Compound & Case & Theory & Lattice thermal conductivity in 100 nm grains [W/(m K)] & Lattice thermal diffusivity [mm²/s] & Isochoric heat capacity [MJ/(m³ K)] \\
\hline
δ-Al(OH)$_3$ & for T = 300 K & r²SCAN & 9.5 & 5.2 & 2.94 \\